DFT results

At the PET-MAD-S 1.6 (machine-learned potential) level, ordered Ba$_{0.5}$Sr$_{0.5}$Ge (space group Pmc2$_{1}$) shows a softest optical mode frequency at q = 0 (negative if unstable) of 59.26 cm⁻¹.

According to rVV10, In$_{3}$GaSe$_{2}$S$_{2}$ (space group Cm) has a softest optical mode frequency at q = 0 (negative if unstable) of 37.89 cm⁻¹.

At the LDA level, ordered RbSe$_{0.75}$S$_{0.25}$ (space group P3m1) shows a softest optical mode frequency at q = 0 (negative if unstable) of 40.85 cm⁻¹.

At the HSE06 level, BaCd$_{4}$La (space group F-43m) shows a softest optical mode frequency at q = 0 (negative if unstable) of 65.74 cm⁻¹.

At the SevenNet-0 (machine-learned potential) level, ScPt$_{2}$Cu (space group I4/mmm) shows a softest optical mode frequency at q = 0 (negative if unstable) of 79.69 cm⁻¹.

At the PBEsol level, PbSi3C6 (space group Cm) (at 10 GPa) shows a softest optical mode frequency at q = 0 (negative if unstable) of 99.27 cm⁻¹.

According to BEEF-vdW, MoTaSe$_{4}$ (space group P-6m2) has a softest optical mode frequency at q = 0 (negative if unstable) of 11.15 cm⁻¹.

According to PBEsol, Ta$_{4}$Nb$_{3}$ (space group P6/mmm) (-3.6% biaxial strain in (0001), no Poisson relaxation) has a softest optical mode frequency at q = 0 (negative if unstable) of 93.48 cm⁻¹.

According to PET-OMat-S (machine-learned potential), Ag$_{2}$CdTiS$_{2}$Te$_{2}$ (space group Fmm2) has a softest optical mode frequency at q = 0 (negative if unstable) of 36.87 cm⁻¹.

At the r2SCAN level, Li3TaSe2Te2 (space group Cmm2) (+1.5% uniaxial strain along [010], other dimensions held) shows a softest optical mode frequency at q = 0 (negative if unstable) of 40.88 cm⁻¹, a mean clamped-ion dielectric constant of 3.597 and an orientationally averaged refractive index in the long-wavelength limit of 1.897.

At the PBEsol level, Mg$_{6}$SnPbNF (space group F-43m) shows a softest optical mode frequency at q = 0 (negative if unstable) of 37.22 cm⁻¹.

According to r2SCAN, CaVZnF$_{6}$ (space group P312) (+3.6% isotropic strain within the (0001) plane) has a softest optical mode frequency at q = 0 (negative if unstable) of 106.1 cm⁻¹.

At the r2SCAN level, K$_{2}$CaMgF$_{6}$ (space group Fm-3m) (in the unit cell of Rb$_{2}$CaMgF$_{6}$) shows a softest optical mode frequency at q = 0 (negative if unstable) of -41.65 cm⁻¹, a mean clamped-ion dielectric constant of 1.992, an orientationally averaged refractive index in the long-wavelength limit of 1.411 and a refractive index difference n$_{e}$ − n$_{o}$ of 0.000.

According to MACE-MPA-0 (machine-learned potential), Zr$_{2}$Zn$_{3}$Ge (space group Pmm2) has a softest optical mode frequency at q = 0 (negative if unstable) of 65.47 cm⁻¹.

At the r2SCAN level, SnHfGe$_{2}$ (space group P3m1) shows a softest optical mode frequency at q = 0 (negative if unstable) of 14.08 cm⁻¹.

According to HSE06, hexagonal WN (space group P-6m2) has a softest optical mode frequency at q = 0 (negative if unstable) of 488.4 cm⁻¹.

At the r2SCAN level, SrCu4P2 (space group R-3m) shows a softest optical mode frequency at q = 0 (negative if unstable) of 68.09 cm⁻¹.

According to r2SCAN, PdAuZn (space group I4mm) (+2.25% biaxial strain in (001), no Poisson relaxation) has a softest optical mode frequency at q = 0 (negative if unstable) of 79.14 cm⁻¹.

According to GFN1-xTB (tight binding), Ga5PAs4 (space group I-4) has a softest optical mode frequency at q = 0 (negative if unstable) of 75.00 cm⁻¹.

At the MACE-MPA-0 (machine-learned potential) level, Zr6CdAg (space group Pm-3) shows a softest optical mode frequency at q = 0 (negative if unstable) of 86.67 cm⁻¹.

According to PET-OMat-S (machine-learned potential), Pd$_{7}$Cu (space group Fm-3m) has a softest optical mode frequency at q = 0 (negative if unstable) of 80.99 cm⁻¹.

At the r2SCAN+D3(BJ) level, MgGeP2O8 (space group C2/m) (+2% uniaxial strain along [001]) shows a softest optical mode frequency at q = 0 (negative if unstable) of 149.9 cm⁻¹, a mean clamped-ion dielectric constant of 2.899 and an orientationally averaged refractive index in the long-wavelength limit of 1.703.

According to CHGNet 0.3.0 (machine-learned potential), Sn$_{2}$HfO$_{4}$ (space group P4$_{2}$/mbc) (in the unit cell of Sn$_{2}$TiO$_{4}$) has a softest optical mode frequency at q = 0 (negative if unstable) of 33.25 cm⁻¹.

At the HSE06 level, MgAg2SiTe4 (space group I-42m) shows a softest optical mode frequency at q = 0 (negative if unstable) of 37.45 cm⁻¹.